First-principles data

Formula & Space group & Method & Result \\
\hline
PtAu2Ag4 & Cmmm, #65 & PBEsol & unit cell volume 233.6 Å³; number of atoms in the cell 14 \\
rhombohedral Ni3Se2 & - & r2SCAN & unit cell volume (hexagonal axes, 15 atoms) 222.9 Å³ \\
Ag6Sn5Se8 & P3m1, #156 & PBE & unit cell volume (Z = 1) 481.5 Å³ \\
CsMnBr4 & C2221, #20 & r²SCAN+U & unit cell volume 1013 Å³; number of atoms in the cell 24 \\
Sc3Ti4 & P63/m & r2SCAN & unit cell volume (Z = 2) 285.3 Å³; volume per atom 20.38 Å³ \\
In4NAs3 & Pmm2, #25 & GAM & unit cell volume (Z = 1) 214.2 Å³ \\
Hf4Ru8SnGe3 & Pm-3m, #221 & PET-OMat-S (machine-learned potential) & unit cell volume 250.4 Å³; number of atoms in the cell 16 \\
β-V2O5 & - & HSE06+D3 & unit cell volume (Z = 2) 155.8 Å³; volume per atom 11.13 Å³ \\
Al4(P2S6)3 & C2, #5 & HSE06+D3 & unit cell volume 1091 Å³; number of atoms in the cell 56 \\
CaMg3Ni2H8 & C2/c, #15 & r²SCAN+rVV10 & unit cell volume (56 atoms) 565.0 Å³ \\
Ti2Nb2C3N & Cmmm, #65 & PET-MAD-S 1.6 (machine-learned potential) & unit cell volume 171.0 Å³; number of formula units Z 2; volume per atom 10.69 Å³ \\
Hf4Ta4SiGe3 & Amm2, #38 & MACE-MPA-0 (machine-learned potential) & unit cell volume 437.5 Å³; number of formula units Z 2; volume per atom 18.23 Å³ \\
ZrPt5Al & P4/mmm, #123 & PBEsol & unit cell volume 111.9 Å³; number of atoms in the cell 7 \\
Na2WTcO6 & P21/c & r²SCAN+U & unit cell volume 224.2 Å³; number of formula units Z 2 \\
In3AlP3As & Pm, #6 & r2SCAN & unit cell volume 199.5 Å³; number of atoms in the cell 8 \\
Na2MnGe2Se6 & I4/mcm, #140 & PBE+U & unit cell volume (44 atoms) 1238 Å³ \\
InAl2NAs2 & Cm & HSE06 & unit cell volume (12 atoms) 231.5 Å³; volume per atom 19.29 Å³ \\
Ca6Co3FeO12 & C2, #5 & r²SCAN+U & unit cell volume 492.8 Å³; number of formula units Z 2 \\
Rb3K2LiBi2 & R-3m & r2SCAN & unit cell volume (hexagonal axes, 24 atoms) 1004 Å³ \\
AlGaCO & R3m & PBEsol & unit cell volume (hexagonal axes) 143.3 Å³; number of atoms in the cell 12 \\
K2Ag2SnSe4 & P2/c, #13 & PBE & unit cell volume 527.4 Å³; number of atoms in the cell 18 \\
MoSi & Cmmm, #65 & MACE-MPA-0 (machine-learned potential) & unit cell volume 56.97 Å³; number of atoms in the cell 4; volume per atom 14.24 Å³ \\
SnGeSTe & Cm, #8 & PBEsol & unit cell volume 399.7 Å³; number of formula units Z 4 \\
SrPdIn & P-6m2, #187 & BLYP & unit cell volume 89.05 Å³; number of atoms in the cell 3 \\
hexagonal diamond Sn & P63/mmc & PET-OMAD-S (machine-learned potential) & unit cell volume 139.1 Å³; number of atoms in the cell 4 \\
MgVS2 & R-3m & r2SCAN & unit cell volume (hexagonal axes, Z = 3) 202.3 Å³ \\
Lu3GaZr2F20 & Pmn21, #31 & r2SCAN & unit cell volume 866.8 Å³; number of formula units Z 2 \\
VMo2B6 & R-3m & PBEsol & unit cell volume (hexagonal axes) 225.4 Å³; number of atoms in the cell 27 \\
CdNiSeTe & Cm, #8 & PBEsol & unit cell volume 199.4 Å³; number of atoms in the cell 8; volume per atom 24.93 Å³ \\
CrTiO3 & Cc, #9 & r²SCAN+U+rVV10 & unit cell volume 203.2 Å³; number of atoms in the cell 20; volume per atom 10.16 Å³ \\
BaSrZr2O6 & Cmmm, #65 & PBE & unit cell volume 294.1 Å³; number of atoms in the cell 20; volume per atom 14.70 Å³ \\
ZnSiSe3 & R3c, #161 & PBE & unit cell volume (hexagonal axes) 629.9 Å³; number of formula units Z 6; volume per atom 21.00 Å³ \\